With r2SCAN, from the elastic constants, we obtain for Mg₂Sn₃O₈ (P6₃mc, no. 186) a polycrystalline longitudinal sound velocity of 6.20 km s⁻¹, a vt (polycrystal) of 3.35 km s⁻¹ and a Debye temperature θD calculated from elastic constants of 473 K.